{"formula": "Ti2Cd2O", "sg": "P-3m1, #164", "xc": "r2SCAN", "unit-cell volume [Å³]": 76.95, "number of formula units Z": 1}
{"formula": "BaAl2As2", "sg": "P2_1/c, #14", "xc": "r2SCAN+rVV10", "unit-cell volume (Z = 4) [Å³]": 516.0}
{"formula": "InNbO4", "sg": "Cmcm", "xc": "PBEsol", "unit-cell volume (Z = 4) [Å³]": 354.5}
{"formula": "Mg2In2S3Te2", "sg": "P-3m1, #164", "xc": "LDA", "unit-cell volume [Å³]": 227.7, "number of atoms in the cell": 9}